DFT results

formula & theory & diffusion Monte Carlo cohesive energy [eV per atom] & lab value \\
\hline
wurtzite BeO & diffusion Monte Carlo on cohesion (with LDA's fixed nodes) & 6.12 & cohesive energy 6.12 eV per atom (heats of formation) \\